Simulation summary

Formula  Space group  Functional  Remark  Result
Au2HfMgSi2  P-6m2  GGA-PBEsol  -  unit cell volume 102.3 Å³; number of atoms in the cell 6
GeSb2Se2Te2  Imm2  r²SCAN  -  conventional cell volume 421.2 Å³; number of atoms in the cell 14
Ge3Si2  R-3m  DFT-LDA  -  unit-cell volume (hexagonal axes) 625.2 Å³; number of formula units Z 6
Al4GaN5  I4/m  HSE  -  unit cell volume 168.6 Å³; number of formula units Z 2
Ag2LiTl  I4/mmm  SevenNet-l3i5 (machine-learned potential)  -  unit cell volume (8 atoms) 152.7 Å³; volume per atom 19.08 Å³
AlC4Ti3  Pm-3m  r²SCAN  -  cell volume 80.32 Å³; number of formula units Z 1
zinc-blende MgSe  -  r²SCAN  -  conventional cell volume 210.3 Å³; number of atoms in the cell 8; volume per atom 26.29 Å³
MnPd4Au4  I4/mmm  r²SCAN  -  unit cell volume (18 atoms) 288.5 Å³; volume per atom 16.03 Å³
GePd2Si  Fm-3m  GGA-PBEsol  -  cell volume (16 atoms) 232.4 Å³; volume per atom 14.52 Å³
Ge2O8SiSn  Imm2  GGA-PBEsol  -  unit cell volume 233.1 Å³; number of formula units Z 2
CsFeO2  I-42d  r2SCAN+rVV10  -  unit cell volume (Z = 4) 288.2 Å³
InAl2N3  I-4m2  r²SCAN  -  cell volume 143.5 Å³; number of formula units Z 2; volume per atom 11.96 Å³
HfSe6Sn2  R-3  r2SCAN+D3(BJ)  -  volume of the conventional unit cell (hexagonal axes) 710.1 Å³; number of formula units Z 3
Cs2SnAs2S6  P-3m1  r2SCAN+rVV10  -  volume of the conventional unit cell (Z = 1) 310.1 Å³
Cs2NiAs2  Cmcm  r²SCAN  -  unit cell volume (Z = 4) 647.6 Å³
Tc  Fm-3m  PET-OMAD-S (machine-learned potential)  -  conventional cell volume 56.32 Å³; number of atoms in the cell 4
CaBiMn2O6  Pmn21  r2SCAN+U  -  unit-cell volume 223.4 Å³; number of atoms in the cell 20
CdSe2Zn  P3m1  DFT-LDA  -  unit-cell volume 99.19 Å³; number of formula units Z 1; volume per atom 24.80 Å³
In7N2P2Sb3  R3m  PET-OMat-S (machine-learned potential)  -  unit-cell volume (hexagonal axes) 1138 Å³; number of formula units Z 3
MgReSc2  Fm-3m  r²SCAN  -  volume of the conventional unit cell 301.9 Å³; number of atoms in the cell 16
PuFe3B2  P6/mmm  MS-PBEl  doubtful  unit cell volume (Z = 1) 63.45 Å³; volume per atom 10.58 Å³
NbRu2In  Fm-3m  GGA-PBEsol  -  volume of the unit cell 250.6 Å³; number of atoms in the cell 16
WMo2Br12  P-31m  r2SCAN+rVV10  -  unit cell volume 426.8 Å³; number of formula units Z 1
CrO5Re  P4/n  r2SCAN+U  -  conventional cell volume 174.6 Å³; number of formula units Z 2
Ni3Sn4  C2/m  revPBE  -  unit-cell volume (14 atoms) 261.9 Å³; volume per atom 18.71 Å³
BaHf2O6Sr  P4/mmm  SevenNet-0 (machine-learned potential)  -  conventional cell volume (10 atoms) 145.1 Å³
AgSc2Se  P63/mmc  r²SCAN  -  unit cell volume 169.8 Å³; number of atoms in the cell 8; volume per atom 21.22 Å³
In8Li4Sr  I4/mmm  r²SCAN  -  unit cell volume 589.4 Å³; number of formula units Z 2
Se2Sn3Te  Immm  PET-OMAD-S (machine-learned potential)  -  unit-cell volume (12 atoms) 334.8 Å³
B20 AlPt  -  HSEsol  -  unit cell volume 113.6 Å³; number of atoms in the cell 8
PtSe3TeZr  Cm  rev-vdW-DF2  -  unit cell volume (12 atoms) 302.1 Å³
Pb2S6VZr  P-3m1  GGA-PBE  -  unit cell volume (10 atoms) 245.6 Å³; volume per atom 24.56 Å³